Calculated properties

AlN [F-43m], +3.6% shear strain between [001] and [110]; r2SCAN meta-GGA; lowest Γ-point phonon frequency excluding acoustic modes (imaginary reported as negative) 648.8 cm⁻¹
a-Ge22Sb22Se56; r2SCAN+rVV10 (remark: a learned potential made the glass; this method failed its lab check; its conductivities tend to be low); vibrational thermal conductivity at 600 K in the Allen–Feldman model 0.163 W/m-K
Al2N11ZnZr7 [Cm], wavelength: 555, thickness: 200; r2SCAN meta-GGA; chroma C* 13; solar absorption efficiency of a flat surface 59 %; visible light transmission (VLT) at 200 nm film thickness 5 %; hyperbolic window width ΔE 0.00 eV; ΔR between polarizations at 555 nm 5 points
NiMgV2O7 [P21/c], randomly mixed alloy; r2SCAN+U; volume 11.5 Å^3/atom
BaCaF7Ni [P21/c]; r2SCAN+U; ⟨V_Bader⟩(Ba) 23.8 Å^3; ⟨V_Bader⟩(Ca) 11.5 Å^3; ⟨V_Bader⟩(Ni) 7.1 Å^3; ⟨V_Bader⟩(F) 13.8 Å^3
Ag3AuSe2 [R32]; r2SCAN meta-GGA; square of the largest thickness-shear coupling factor k 4.7 %; largest effective transverse piezoelectric coefficient of a clamped film 0.42 C/m²; energy-harvesting figure of merit FOM_max 1.3 GPa
Ga2VZr6 [P-62m]; r2SCAN meta-GGA; ⟨V_Bader⟩(Zr) 18.4 Å^3; ⟨V_Bader⟩(V) 24.1 Å^3; ⟨V_Bader⟩(Ga) 26.2 Å^3
CdHgS2 [I-42d]; DD-RSH-CAM; calculated largest energy gap near the Fermi level 1.470 eV; calculated E_LUMO − E_HOMO 1.470 eV
double perovskite O6SbScSr2 [P21/c], antimony vacancy; r2SCAN with HSE06 band edges (remark: further charges may be stable); ZPL of the conduction-band-to-defect transition (initial charge state -1) 3.31 eV; relaxation energy for electron capture in charge state -1 2.99 eV
Rb3Mn2H9 [R-3c]; r2SCAN meta-GGA; electron effective mass in the ab plane 15 m_e; me* along c 11 m_e
GeRu2Ti [P4/mmm]; GGA-PBEsol (remark: doubtful: the k-mesh, or the interpolation on it, may be too coarse); linear thermal expansivity normal to the c-axis at 300 K 6.867 10⁻⁶/K; linear thermal expansivity along c at 300 K 8.970 10⁻⁶/K
Al6AsP2Sb3 [P3m1], (11-20) biaxial strain, ε = -1.5%; HSE06 hybrid DFT; calculated energy gap 0.73 eV
half-Heusler AlGeLi, aluminum vacancy, optimal growth conditions for forming the defect; r2SCAN with HSE06 band edges (remark: further charges may be stable); ΔEf(q = +1) with the Fermi energy at the VBM 2.68 eV; ΔEf(q = -1) with the Fermi energy at the VBM 2.43 eV; ΔEf(q = -2) with the Fermi energy at the VBM 2.64 eV; ΔEf(q = -3) with the Fermi energy at the VBM 3.06 eV
InMg6Sn5 [Immm]; r2SCAN meta-GGA; ⟨V_Bader⟩(Mg) 8.0 Å^3; ⟨V_Bader⟩(In) 35.4 Å^3; ⟨V_Bader⟩(Sn) 39.4 Å^3
Br4InK2Tl [P2/m]; r2SCAN+rVV10; formation energy relative to the convex hull 33 meV/atom; cohesive energy of the solid 2.98 eV/atom; crystal density 4.20 g/cm^3; ΔEf with SOC -1.355 eV/atom
Mg31O32Zn [Pm-3m]; r2SCAN meta-GGA; mass-specific heat capacity at 300 K 0.908 J/g·K
Cl6NaOsTl [C2]; r2SCAN+rVV10; formation energy relative to the convex hull 74 meV/atom; cohesive energy of the solid 3.32 eV/atom; crystal density 4.16 g/cm^3; ΔEf with SOC -1.091 eV/atom
MgSiAs2(001)/cubic CdS(100) heterojunction, coincidence cell 2; r2SCAN+rVV10 (remark: not checked against measurements); valence band discontinuity ΔEv (positive if higher in MgSiAs2) 0.79 eV; conduction band discontinuity ΔEc (positive if higher in MgSiAs2) 0.72 eV
O15Sr5Ti4Zr [R-3m]; r2SCAN meta-GGA; number of 4d electrons per zirconium atom in filled states 1.9; occupied Zr 4d band centre relative to the VBM -3.37 eV; number of 3d electrons per titanium atom in filled states 2.0; occupied Ti 3d band centre relative to the VBM -3.34 eV; number of 2p electrons per oxygen atom in filled states 5.1; occupied O 2p band centre relative to the VBM -2.23 eV
euclase (AlBeHO5Si), (010)-oriented surface, terminated by BeOH over O; r2SCAN meta-GGA; vertical relaxation of surface beryllium (negative towards the centre of the slab) -0.33 Å; vertical relaxation of surface oxygen (negative towards the centre of the slab) -0.06 Å; vertical relaxation of surface hydrogen (negative towards the centre of the slab) -0.04 Å
Sc4AuZn3 [P4/mmm]; r2SCAN meta-GGA; enthalpy of formation -0.53 eV/atom
wurtzite magnesium selenide; HSE06 hybrid DFT; calculated lowest direct bandgap 3.64 eV [measured: MgSe (zinc blende, F-43m): band gap = 4.05 eV (300 K)]
Fe(110)/KMgF3(100) interface, coincidence cell 3; r2SCAN+rVV10; minimum distance across the interface d_min 2.72 Å; interface dipole Δ 1.08 eV
Ga3AlN2P2 [R3m], (11-20) surface, 7.0 Å film; r2SCAN meta-GGA; surface energy σ 0.57 J m-2